Simulation summary

formula & method & remark & result \\
\hline
Pt$_{3}$Hf–a-Al$_{2}$O$_{3}$ interface & r²SCAN & a learned potential made the glass; this method failed a lab check: effective work function on HfO₂ & Φ$_{m}$,eff 4.89 eV \\
Ba3Hf on amorphous HfO2 & r²SCAN & a learned potential made the glass; this method failed a lab check: effective work function on HfO₂ & Φ$_{m}$,eff 3.34 eV \\
crystalline AuPt–a-HfO$_{2}$ interface, interfacial oxygen 4.5 nm⁻² & r²SCAN & a learned potential made the glass; this method failed its lab check & Φ$_{m}$,eff 6.349 eV \\
Sn–a-ZrO$_{2}$ interface & r²SCAN & a learned potential made the glass; this method failed a lab check: effective work function on HfO₂ & Φ$_{m}$,eff 4.12 eV \\
crystalline Ir–a-HfO$_{2}$ interface, interfacial oxygen 2 nm⁻² & r²SCAN & a learned potential made the glass; this method failed its lab check & Φ$_{m}$,eff 5.342 eV \\
BaHf–a-HfO$_{2}$ interface & r²SCAN & a learned potential made the glass; this method failed a lab check: effective work function on HfO₂ & Φ$_{m}$,eff 3.38 eV \\
Tc$_{3}$Ta–a-SiO$_{2}$ interface & r²SCAN & a learned potential made the glass & Φ$_{m}$,eff 4.125 eV; electrode work function (WF) after interface cleavage 4.193 eV \\
Ni$_{3}$Ga–a-HfO$_{2}$ interface & r²SCAN & a learned potential made the glass; this method failed a lab check: effective work function on HfO₂ & Φ$_{m}$,eff 4.164 eV \\
crystalline Hf$_{3}$NbC$_{4}$–a-Al$_{2}$O$_{3}$ interface, interfacial oxygen 4.5 nm⁻² & r²SCAN & a learned potential made the glass; this method failed its lab check & Φ$_{m}$,eff 3.823 eV \\
crystalline TaN–a-Al$_{2}$O$_{3}$ interface, interfacial oxygen 4.5 nm⁻² & r²SCAN & a learned potential made the glass; this method failed its lab check & Φ$_{m}$,eff 5.671 eV \\
crystalline Pt–a-HfSiO$_{4}$ interface, interfacial oxygen 7 nm⁻² & r²SCAN & a learned potential made the glass; this method failed its lab check & Φ$_{m}$,eff 6.941 eV \\
crystalline ZrAlN2 on amorphous HfO2 with 4.5 O/nm² between them & r²SCAN & a learned potential made the glass; this method failed its lab check & Φ$_{m}$,eff 3.715 eV \\